- Ge$_2$Mg$_4$PtRu in P$\bar{6}$m2: r²SCAN average Mg Bader charge 1.53 e, average Ru Bader charge -2.64 e, average Pt Bader charge -2.59 e, average Ge Bader charge -0.45 e
- F$_{11}$Hf$_2$La in Ibam: r²SCAN average La Bader charge 2.45 e, average Hf Bader charge 2.95 e, average F Bader charge -0.76 e
- GePt$_3$Sr$_2$ in R$\bar{3}$m: r²SCAN average Sr Bader charge 1.35 e, average Pt Bader charge -0.91 e, average Ge Bader charge 0.03 e
- V5Ga5Al2 in C2/m: r²SCAN average V Bader charge 0.48 e, average Ga Bader charge -0.69 e, average Al Bader charge 0.52 e
- B$_2$TaTi in Amm2: r²SCAN average Ti Bader charge 1.40 e, average Ta Bader charge 1.00 e, average B Bader charge -1.20 e
- Cl$_6$CsInTl$_2$ in R$\bar{3}$: r²SCAN+rVV10 average Cs Bader charge 0.87 e, average Tl Bader charge 0.76 e, average In Bader charge 1.75 e, average Cl Bader charge -0.69 e
- YMn2Si2C in P4/mmm: r²SCAN average Y Bader charge 1.71 e, average Mn Bader charge 0.57 e, average Si Bader charge -0.71 e, average C Bader charge -1.43 e
- Cu$_3$Se$_4$Si in I$\bar{4}$2m: r²SCAN average Cu Bader charge 0.46 e, average Si Bader charge 2.02 e, average Se Bader charge -0.85 e
- LiMgVF6 in P42nm: r²SCAN+U average Li Bader charge 0.92 e, average Mg Bader charge 1.80 e, average V Bader charge 2.14 e, average F Bader charge -0.81 e
- VFeRh2 in P4/mmm: r²SCAN average V Bader charge 1.17 e, average Fe Bader charge 0.43 e, average Rh Bader charge -0.80 e
- Ho4IrIn in F-43m: r²SCAN average Ho Bader charge 1.06 e, average Ir Bader charge -2.70 e, average In Bader charge -1.53 e
- CsH$_6$IrPb in P3m1: r²SCAN average Cs Bader charge 0.82 e, average Ir Bader charge 0.13 e, average Pb Bader charge 0.98 e, average H Bader charge -0.32 e